Calculated properties

| Compound | Space group | Functional | Remark | Result |
|---|---|---|---|---|
| LaAgBiO | P4/nmm, tetragonal | r2SCAN | - | main component V_zz of the EFG tensor at Bi -38.9 ×10²¹ V/m²; asymmetry parameter of the electric field gradient at Bi 0.00; absolute value of eQV_zz/h at the bismuth nucleus 397 MHz; highest pure quadrupole resonance frequency of bismuth 66.1 MHz; main component V_zz of the EFG tensor at O 0.36 ×10²¹ V/m²; asymmetry parameter of the electric field gradient at O 0.00 |
| Hg2CdSeS2 | Cmc21, orthorhombic | r2SCAN+rVV10 | without LO-TO splitting | top zone-centre optical mode 285 cm-1 |